DFT results

B2 Cu2 K1 S6 Sc1 (P-3); HSEsol; unit-cell volume (12 atoms): 258.1 Å³